Computed values

NiPdTe3 (Pm) was studied in r2SCAN meta-GGA, where its energy width ΔE of the hyperbolic window equals 0.00 eV and its average interband contribution to Im(ε) in the 800–2500 nm range equals 51. Within r2SCAN meta-GGA, CuMgSr (Immm) is found to have an energy width ΔE of the hyperbolic window of 0.00 eV and an average interband contribution to Im(ε) in the 800–2500 nm range of 38.